Simulation summary

r2SCAN run on Ca2TeO5 (C2/c) finished: C11 = 213 GPa, C12 = 54.8 GPa, C13 = 78.2 GPa, C22 = 228 GPa, C23 = 67.3 GPa, C33 = 241 GPa
r2SCAN run on MgPtAu (Cm, monoclinic) finished: C11 = 210 GPa, C12 = 126 GPa, C13 = 101 GPa, C22 = 204 GPa, C23 = 113 GPa, C33 = 239 GPa
r2SCAN run on Cu5Ge2Se7 (C2) finished: C46 = -0.5 GPa
r2SCAN run on Sr₃Pd₄In₄ (Immm, orthorhombic) finished: C11 = 84.5 GPa, C12 = 68.2 GPa, C13 = 52.3 GPa, C22 = 90.2 GPa, C23 = 36.8 GPa, C33 = 112 GPa
r2SCAN run on BaMg₆Ga₂ (P4/mmm, tetragonal) finished: C11 = 84.2 GPa, C12 = 7.7 GPa, C13 = 32.6 GPa, C33 = 45.4 GPa, C44 = 40.4 GPa, C66 = 27.4 GPa
r2SCAN run on CrB-type ScSi finished: C44 = 51.6 GPa, C55 = 117 GPa, C66 = 65.9 GPa
r2SCAN run on AgPd2(PO4)2 (Fddd) finished: C11 = 154 GPa, C12 = 58.2 GPa, C13 = 58.5 GPa, C22 = 109 GPa, C23 = 72.1 GPa, C33 = 209 GPa
r2SCAN run on Dy₅(BO₃)₂F₉ (C2/c, monoclinic) finished: C11 = 166 GPa, C12 = 94.0 GPa, C13 = 76.6 GPa, C22 = 226 GPa, C23 = 117 GPa, C33 = 270 GPa
r2SCAN run on EuGd₂BeO₅ (P2₁/c, monoclinic) finished: C46 = 5.4 GPa
r2SCAN run on α-YbPdSn finished: C11 = 134 GPa, C12 = 59.7 GPa, C13 = 76.4 GPa, C33 = 89.6 GPa, C44 = 45.2 GPa
r2SCAN run on Na₄InSbO₆ (C2, monoclinic) finished: C46 = -3.7 GPa
r2SCAN run on BaSc₂F₈ (C2/m, monoclinic) finished: C44 = 49.5 GPa, C55 = 60.2 GPa, C66 = 13.4 GPa, C15 = -1.6 GPa, C25 = -22.9 GPa, C35 = -16.0 GPa
r2SCAN+U+rVV10 run on CrCl3 (C2/m) finished: C46 = -0.9 GPa
r2SCAN+U and HSE06 run on Cu8Fe2O5(PO4)4 (C2) finished: C46 = -3.7 GPa
r2SCAN+rVV10 run on Ni₂PtTe₆ (C2/m, monoclinic) finished: C11 = 76.7 GPa, C12 = 25.8 GPa, C13 = 47.4 GPa, C22 = 146 GPa, C23 = 54.1 GPa, C33 = 96.2 GPa
r2SCAN run on ZrPt₂Cu₂ (C2/m, monoclinic) finished: C44 = 73.4 GPa, C55 = 48.1 GPa, C66 = 95.5 GPa, C15 = 45.5 GPa, C25 = -15.3 GPa, C35 = -17.0 GPa